Crystal, Symmetry, Method, Remark, Magnetic moment [μB per formula unit]
Hf₂CdCaO₆, P2₁/m, r2SCAN, -, 0.00
C15 Ir₂U, -, PBEsol, -, 1.11
SrCs₂I₄, I4/mmm, r2SCAN, -, 0.00
Na3InO3, P-1, r2SCAN, -, 0.00
Y₂Ge, Pnnm, r2SCAN, the magnetic order is undecided, 1.14
PtK₂C₂, P3̄m1, HSE06, -, 0.00
O3-RhNaO₂, -, r2SCAN, -, 0.00
Al₉Mn₃Y₂, Cmcm, r2SCAN, -, 7.72
HfCrCN, Fdd2, GAM, another spin order may be lower, 2.67
InTm₂, P6₃/mmc, LDA, -, 2.68
SnRhMn, P6₃/mmc, r2SCAN, -, 4.1
WRePt, P-6m2, PBEsol, -, 0.00
BiAlB₂O₆, R3̄c, r2SCAN, -, 0.00
Ta₇Si, P2/m, r2SCAN, -, 0.00
TiBa₂OF₆, Cc, r2SCAN, -, 0.00
Zn₃Ti₂Si, C2/c, r2SCAN, the magnetic order is undecided, 0.14